Simulation summary

NdMoO4Br (P-1), N on O's site, site 2i at 0.19 0.43 0.7 | r²SCAN with HSE06 band edges (remark: further charges may be stable; 4f levels left out) | (0/1-) charge transition level above the VBM: 1.12 eV | (0/1-) charge transition level below the CBM: 1.94 eV
GaN (gallium nitride), (O_N + As_N) complex | r2SCAN | (2+/1+) charge transition level above the VBM: -0.27 eV
SiAsTe3 (#148), F_Te defect | r²SCAN+rVV10 with HSE06 band edges (remark: further charges may be stable) | (1+/1-) charge transition level above the VBM: 0.50 eV | (1+/1-) charge transition level below the CBM: 0.53 eV | (1-/3-) charge transition level above the VBM: 0.65 eV | (1-/3-) charge transition level below the CBM: 0.38 eV
beta-silicon triboride, V_Si defect, site multiplicity 8, Wyckoff letter h, frac. coords 0 0.15 0.0 | r²SCAN with HSE06 band edges (remark: further charges may be stable) | (0/1-) charge transition level above the VBM: 1.51 eV | (0/1-) charge transition level below the CBM: 0.66 eV
melt-quenched amorphous Sn0.3333O0.6667, F_i defect, mean value for the sites sampled | r2SCAN (remark: the same calculation in HSE06 failed its lab check; a learned potential made the glass) | (0/1-) charge transition level above the VBM: 0.37 eV
Ba2SiSe4 (#11), P_Si defect | DD-RSH-CAM | (1+/1-) charge transition level above the VBM: 2.29 eV | (1+/1-) charge transition level below the CBM: 1.53 eV
Li5ReO6 (#12), N_O defect, 4i site at (0.27, 0, 0.73) | HSE06 | (3+/2+) charge transition level above the VBM: 1.90 eV | (3+/2+) charge transition level below the CBM: 1.70 eV
MgCd3O4 (#215), Li_Cd defect | r²SCAN with HSE06 band edges | (0/1-) charge transition level above the VBM: 0.61 eV | (0/1-) charge transition level below the CBM: 1.22 eV